Formula & Space group & Case & expt. & Method & Remark & Result \\
\hline
RuRhCo & Pmm2, no. 25 & - & - & DFT (PBEsol) & - & 589 nm reflectivity 77.35 %; optical constant n at 589 nm 2.967; extinction coefficient κ (λ = 589 nm) 6.055; optical constant n at 193 nm 0.863; extinction coefficient κ (λ = 193 nm) 2.150 \\
ScMnNS & P4/mmm & - & - & r2SCAN meta-GGA & - & 589 nm reflectivity 23.81 %; optical constant n at 589 nm 2.714; extinction coefficient κ (λ = 589 nm) 0.674; optical constant n at 193 nm 2.006; extinction coefficient κ (λ = 193 nm) 1.810 \\
InB$_{3}$N$_{3}$P & Amm2, no. 38 & - & - & SCAN & doubtful & 589 nm reflectivity 30.70 %; optical constant n at 589 nm 2.345 \\
MgCd2Zn2O5 & I-4m2 & +0.8% biaxial strain in the (001) plane & - & HSE06 hybrid DFT & - & 589 nm reflectivity 16.15 %; optical constant n at 589 nm 2.332; extinction coefficient κ (λ = 589 nm) 0.149; optical constant n at 193 nm 1.893; extinction coefficient κ (λ = 193 nm) 0.409 \\
CrN & Pnma, no. 62 & - & CrN (Fm-3m): refractive index = 2.466 (film, at 564 nm) & LAK & - & 589 nm reflectivity 54.93 %; optical constant n at 589 nm 3.350; extinction coefficient κ (λ = 589 nm) 3.288; optical constant n at 193 nm 2.585; extinction coefficient κ (λ = 193 nm) 1.944 \\
ZnSiN$_{2}$ & R$\bar{3}$m, no. 166 & fixed ZnCN$_{2}$ cell & ZnSiN2 (Pna21): refractive index = 2.18 (film, at 676.4 nm, in the basal plane, TM guided mode, assumed to be n_y) & DFT (PBEsol) & - & 589 nm reflectivity 52.44 %; optical constant n at 589 nm 2.975; extinction coefficient κ (λ = 589 nm) 3.036; optical constant n at 193 nm 1.953; extinction coefficient κ (λ = 193 nm) 1.219 \\
Ge$_{7}$Si$_{2}$C$_{3}$ & P3m1, no. 156 & - & - & r2SCAN meta-GGA & - & 589 nm reflectivity 30.39 %; optical constant n at 589 nm 3.433; optical constant n at 193 nm 1.759; extinction coefficient κ (λ = 193 nm) 2.907 \\
cubic TiS2 & Fd-3m & +3.38% shear strain between [001] and [110] & unstrained TiS2 (P-3m1): refractive index = 3.79 (at 589 nm, only one index listed) & SG4 & - & 589 nm reflectivity 41.50 %; optical constant n at 589 nm 2.260; extinction coefficient κ (λ = 589 nm) 2.197; optical constant n at 193 nm 1.178; extinction coefficient κ (λ = 193 nm) 1.939 \\
Al$_{7}$InAs$_{8}$ & P$\bar{3}$m1, no. 164 & - & - & DFT (PBEsol) & - & 589 nm reflectivity 59.52 %; optical constant n at 589 nm 3.623; extinction coefficient κ (λ = 589 nm) 3.798; optical constant n at 193 nm 0.821; extinction coefficient κ (λ = 193 nm) 2.781 \\
V$_{2}$Ru$_{4}$ZnSi & P4/mmm, no. 123 & (1+1) SL & - & DFT (PBEsol) & - & 589 nm reflectivity 64.96 %; optical constant n at 193 nm 1.193; extinction coefficient κ (λ = 193 nm) 2.301 \\
Cd$_{2}$GeO$_{4}$ & I4/mmm, no. 139 & - & - & DFT (PBEsol) & - & 589 nm reflectivity 18.30 %; optical constant n at 589 nm 2.464; extinction coefficient κ (λ = 589 nm) 0.256; optical constant n at 193 nm 2.347; extinction coefficient κ (λ = 193 nm) 0.782 \\